Calculated properties

C5H9N2O8Yb in No. 20
functional: r2SCAN+rVV10
Yb magnetic moment: 0.94 μ_B

Co2BiSbO6 in No. 148, FM state
functional: DFT (PBEsol)
mean density of states in a window of roughly ±0.2 eV centred on EF: 0.762 states/eV per atom
spin polarisation of the electronic states near the Fermi level: -99.98 %
maximum local spin moment: 2.519 μ_B

Zr2TaNbGe2 in No. 71
functional: r2SCAN meta-GGA
ωp: 4.3 eV
vF,rms: 0.56 ×10⁶ m/s
density of states at the Fermi level for both spins: 0.43 per eV per atom
electron-phonon coupling parameter λep: 0.30
electron–phonon transport coupling constant λtr: 0.31
phonon energy at 50% of the integrated transport EPC strength λtr: 19 meV

ScAg deposited on GaAs(110)
functional: r2SCAN with HSE06 band edges
remark: this method failed its lab check
Schottky barrier height for electrons: 0.25 eV
Schottky barrier height for holes: 0.97 eV

LuCoC2 in No. 38
functional: r2SCAN meta-GGA
real permittivity ε′ at 633 nm: 7.7
imaginary part of the dielectric function at 633 nm: 15

Cs2Te3 in No. 36, CB electrons
functional: r2SCAN + SOC
remark: The undoped crystal's own electrons and holes change the coefficient by 10 μV/K or more up to 10¹⁹ per cm³ at 900 K, and the second set's often at heavier doping and lower temperature too. Those values hang on the gap, and on giving electrons and holes the same relaxation time. r2SCAN usually makes a gap too narrow. HSE06 gives these bands a gap of 1.08 eV
S (300 K, doping 1e+18 cm⁻³): -453 uV/K
S (300 K, doping 1e+19 cm⁻³): -259 uV/K
S (300 K, doping 1e+20 cm⁻³): -97 uV/K
S (300 K, doping 1e+21 cm⁻³): -20 uV/K

MgCoRu2C in P4/mmm
functional: r2SCAN meta-GGA
Co 3d orbital occupancy per atom: 7.6
occupied Co 3d band center relative to the Fermi level: -2.37 eV
Ru 4d orbital occupancy per atom: 7.3
occupied Ru 4d band center relative to the Fermi level: -2.28 eV
C 2p orbital occupancy per atom: 3.3
occupied C 2p band center relative to the Fermi level: -5.51 eV

AgV4S8 in No. 12
functional: HSE06 hybrid DFT
computed band-gap energy: 0.05 eV

AgSe2 in No. 12
functional: r2SCAN+rVV10
DOS(EF): 0.17 per eV per atom

interface of Si with SiGe (Ge fraction 0.5) on a (001) Si0.75Ge0.25 substrate
functional: HSE06 + SOC
ΔEc (Si0.5Ge0.5 relative to Si): 0.338 eV
ΔEv (Si relative to Si0.5Ge0.5): -0.397 eV
computed bandgap of Si: 0.961 eV
computed bandgap of Si0.5Ge0.5: 0.902 eV
experiment: the interface of Si with Si0.5Ge0.5: conduction band offset 185 meV (Si0.5Ge0.5's edge is the higher, film, 298 K, strain-symmetrized superlattice, I-V transport), valence band offset 360 meV (Si0.5Ge0.5's edge is the higher, film, strained, on unstrained Si (y = 0), error 60 meV, in situ x-ray photoemission)

CaLa5Se6 in C2/m
functional: r2SCAN+rVV10
stiffness matrix element C46: 27.8 GPa

Fm-3m CaO(100)/F-43m ZnS(100) junction
functional: r2SCAN+rVV10 with HSE06 band edges
ΔEv (CaO relative to ZnS): -1.16 eV
ΔEc (CaO relative to ZnS): 0.75 eV